ordered Mg0.5Cd0.5S (space group Cm, No. 8) | DFT-r2SCAN (remark: signs depend on the cell's orientation) | r11^el: 1.44 pm/V | r42^el: -1.14 pm/V | r23^el: -1.13 pm/V | r31^el: -0.76 pm/V | r53^el: -0.76 pm/V | r62^el: -0.63 pm/V
Ba2Lu2O5 (space group Ima2) | DFT-r2SCAN (remark: signs depend on the cell's orientation) | r33^el: -0.85 pm/V | r13^el: 0.44 pm/V | r23^el: 0.43 pm/V | r51^el: 0.44 pm/V | r42^el: 0.44 pm/V
La3GaO6 (space group Cmc21) | DFT-r2SCAN (remark: signs depend on the cell's orientation) | r51^el: -0.38 pm/V | r13^el: -0.39 pm/V | r23^el: -0.26 pm/V | r33^el: 0.52 pm/V | r42^el: -0.25 pm/V
CdZnTeSe (space group R3m) | r2SCAN and r2SCAN+rVV10 (remark: signs depend on the cell's orientation) | r33^el: 3.54 pm/V | r22^el: -3.12 pm/V | r51^el: -2.32 pm/V | r13^el: -2.33 pm/V
BiTeCl (space group P63mc) | r2SCAN and r2SCAN+rVV10 (remark: signs depend on the cell's orientation) | r51^el: -0.08 pm/V | r33^el: -3.29 pm/V | r13^el: -0.04 pm/V
RbOH (space group Cmc2_1, No. 36) | DFT-r2SCAN (remark: signs depend on the cell's orientation) | r23^el: 0.44 pm/V | r13^el: 0.08 pm/V | r42^el: 0.44 pm/V | r33^el: 0.61 pm/V | r51^el: 0.08 pm/V